According to r2SCAN meta-GGA, NbW₉ (R3̄m, rhombohedral) has a bulk modulus B of 304 GPa. According to r2SCAN meta-GGA, CoNiPd (C2/m, monoclinic) has a bulk modulus B of 201 GPa.